Calculated properties

According to DFT-PBE, Tl2Hg3Te4 in C2/c has a net magnetization of 0.00 Bohr magnetons per atom.
According to r²SCAN+rVV10, Cs2CaYBr6 in P-6m2 has a net magnetization of 0.00 Bohr magnetons per atom.
At the r²SCAN+rVV10 level, BiSiTe₃ in R-3 shows a net magnetization of 0.00 Bohr magnetons per atom.
According to r²SCAN+rVV10, Ba₅Br₆Sn in C2/m has a net magnetization of 0.00 Bohr magnetons per atom.
According to DFT-r2SCAN, K₂NaSe₆Ta in P-42m has a net magnetization of 0.00 Bohr magnetons per atom.
According to r²SCAN+rVV10, KPSr in P-62m has a net magnetization of 0.00 Bohr magnetons per atom.
According to DFT-r2SCAN, BiPo₃Sc in C2/m has a net magnetization of 0.00 Bohr magnetons per atom.
According to r²SCAN+rVV10, AsCl₂Te₂Y₃ in Immm has a net magnetization of 0.00 Bohr magnetons per atom.
According to r²SCAN+rVV10, CdMoO3(SeO3) in P21 has a net magnetization of 0.00 Bohr magnetons per atom.
At the SCAN level, Heusler LiNi₂Sn (at the lattice parameters of MgNi₂Sn) shows a net magnetization of 0.12 Bohr magnetons per atom.
At the DFT-r2SCAN level, Be₅CoPd₄ in P4/mmm shows a net magnetization of 0.00 Bohr magnetons per atom.
At the DFT-PBEsol level, PdRh₂Sn in Fm-3m shows a net magnetization of 0.00 Bohr magnetons per atom.